DFT results

When LaRhZn₂ in #59 is calculated with DFT-r2SCAN, the electrons per atom (filled shells, La 5d) is 2.5, the band centre from the Fermi level (filled shells, La 5d) is -2.21 eV, the electrons per atom (filled shells, La 4f) is 0.2, the band centre from the Fermi level (filled shells, La 4f) is -1.73 eV, the electrons per atom (filled shells, Rh 4d) is 8.6 and the band centre from the Fermi level (filled shells, Rh 4d) is -2.49 eV.
When LaPdAu₁₁ in #12 is calculated with DFT-r2SCAN, the electrons per atom (filled shells, Au 5d) is 9.7 and the band centre from the Fermi level (filled shells, Au 5d) is -4.32 eV.
We ran DFT-r2SCAN on Sr₂Ca₆P in #225 and found that its electrons per atom (filled shells, P 3p) is 5.0 and its band centre from the Fermi level (filled shells, P 3p) is -2.93 eV.
We ran r2SCAN+rVV10 on AgCuGa2Te2Se2 in C2 and found that its electrons per atom (filled shells, Ga 4p) is 1.8, its electrons per atom (filled shells, Te 5s) is 1.7, its band centre from the valence band top (filled shells, Te 5s) is -11.54 eV, its electrons per atom (filled shells, Te 5p) is 4.4, its band centre from the valence band top (filled shells, Te 5p) is -3.01 eV and its electrons per atom (filled shells, Se 4p) is 4.6.
When Fe₅Al₂SiB₂ in #6 is calculated with DFT-r2SCAN, the electrons per atom (filled shells, B 2p) is 2.6 and the band centre from the Fermi level (filled shells, B 2p) is -4.69 eV.
When AgIrVO₆ in #163 is calculated with DFT-r2SCAN, the electrons per atom (filled shells, O 2p) is 4.8 and the band centre from the Fermi level (filled shells, O 2p) is -4.08 eV.
When C₁₀H₈CuN₂O₆V₂ in #2 is calculated with r2SCAN+rVV10, the electrons per atom (filled shells, N 2p) is 3.6, the band centre from the valence band top (filled shells, N 2p) is -5.16 eV, the electrons per atom (filled shells, H 1s) is 0.7, the band centre from the valence band top (filled shells, H 1s) is -6.19 eV, the electrons per atom (filled shells, Cu 3d) is 9.2 and the band centre from the valence band top (filled shells, Cu 3d) is -2.13 eV.
When Na3SbO(PO4)2 in P212121 is calculated with DFT-r2SCAN, the electrons per atom (filled shells, O 2p) is 5.1 and the band centre from the valence band top (filled shells, O 2p) is -2.54 eV.